formula  space group  method  result
CaPd2SiAs  I4mm, no. 107  GGA-PBEsol  unit-cell volume (10 atoms) 176.0 Å³
Co15Ru15In2Al28  P4/mmm, no. 123  r²SCAN  cell volume V 756.6 Å³; number of atoms in the cell 60